Magnesium replacing actinium in actinium chloride (AcCl3) in P63/m was studied in r2SCAN+rVV10 with HSE06 band edges, where its ZPL (e⁻ capture at q = 0) equals 4.48 eV, its Franck-Condon shift dFC for capture of an electron by a center of charge 0 equals 1.69 eV, its photoluminescence peak energy for radiative recombination of a conduction-band electron with the defect in charge state 0 equals 2.79 eV and its photoluminescence linewidth at 300 K for recombination of a conduction-band electron with the defect in charge state 0 equals 0.72 eV.